First-principles data

Formula  Symmetry  Functional  Remark  Result
monoclinic BaMg3Pt2  C2/m, no. 12  r²SCAN  -  elastic modulus c11 100 GPa; elastic modulus c12 45.1 GPa; elastic modulus c13 40.1 GPa; elastic modulus c22 89.2 GPa; elastic modulus c23 44.3 GPa; elastic modulus c33 83.7 GPa
YZr7  Fm-3m  r²SCAN  -  elastic modulus c11 104 GPa; elastic modulus c12 69.4 GPa; elastic modulus c44 46.2 GPa
Fe2CoNi9  P4/mmm  r²SCAN  -  elastic modulus c11 282 GPa; elastic modulus c12 189 GPa; elastic modulus c13 164 GPa; elastic modulus c33 301 GPa; elastic modulus c44 140 GPa; elastic modulus c66 150 GPa
triclinic C5H12CuIN2S  P-1, no. 2  r2SCAN+rVV10  -  elastic modulus c24 3.7 GPa; elastic modulus c25 -0.2 GPa; elastic modulus c26 -0.2 GPa; elastic modulus c34 0.8 GPa; elastic modulus c35 2.3 GPa; elastic modulus c36 1.3 GPa
monoclinic La6Sb2AsTe3  C2/m, no. 12  r2SCAN+rVV10  -  elastic modulus c46 -10.5 GPa
rhombohedral Ni2CoTeO6  R3, no. 146  r2SCAN+U  -  elastic modulus c15 1.8 GPa
triclinic C6H16N2O10Te2V2  P-1, no. 2  r2SCAN+rVV10  -  elastic modulus c44 12.5 GPa; elastic modulus c55 15.2 GPa; elastic modulus c66 14.8 GPa; elastic modulus c14 -5.5 GPa; elastic modulus c15 -13.3 GPa; elastic modulus c16 5.6 GPa
monoclinic Nd2MgSnO6  P2_1/c, no. 14  r²SCAN  -  elastic modulus c11 270 GPa; elastic modulus c12 114 GPa; elastic modulus c13 107 GPa; elastic modulus c22 241 GPa; elastic modulus c23 110 GPa; elastic modulus c33 239 GPa
tetragonal LaMg2AuIn  I4mm, no. 107  r²SCAN  elastically unstable  elastic modulus c11 39.1 GPa; elastic modulus c12 82.7 GPa; elastic modulus c13 56.5 GPa; elastic modulus c33 69.7 GPa; elastic modulus c44 27.5 GPa; elastic modulus c66 25.3 GPa
tetragonal RhPtGa4  P4/mmm, no. 123  r²SCAN  -  elastic modulus c11 165 GPa; elastic modulus c12 112 GPa; elastic modulus c13 125 GPa; elastic modulus c33 155 GPa; elastic modulus c44 31.9 GPa; elastic modulus c66 17.0 GPa
MgTiSn(PO4)3  R3c  r2SCAN+U  -  elastic modulus c11 234 GPa; elastic modulus c12 116 GPa; elastic modulus c13 83.5 GPa; elastic modulus c33 171 GPa; elastic modulus c44 51.1 GPa; elastic modulus c14 -1.7 GPa
monoclinic Y6Bi3Sb2Te  C2/m, no. 12  r2SCAN+rVV10  -  elastic modulus c46 -9.2 GPa
monoclinic MoP3O9  Cc, no. 9  r2SCAN+U  -  elastic modulus c44 38.8 GPa; elastic modulus c55 36.6 GPa; elastic modulus c66 47.6 GPa; elastic modulus c15 -15.5 GPa; elastic modulus c25 4.5 GPa; elastic modulus c35 3.1 GPa
orthorhombic Ba2IrPtSn4  Amm2, no. 38  r²SCAN  -  elastic modulus c44 15.3 GPa; elastic modulus c55 22.3 GPa; elastic modulus c66 54.3 GPa
hexagonal CaRh3Ge2  P6/mmm, no. 191  r²SCAN  -  elastic modulus c11 234 GPa; elastic modulus c12 74.5 GPa; elastic modulus c13 116 GPa; elastic modulus c33 318 GPa; elastic modulus c44 84.7 GPa
tetragonal Zr5AgIn4  P4/mmm, no. 123  r²SCAN  -  elastic modulus c11 160 GPa; elastic modulus c12 66.0 GPa; elastic modulus c13 80.4 GPa; elastic modulus c33 149 GPa; elastic modulus c44 78.0 GPa; elastic modulus c66 37.4 GPa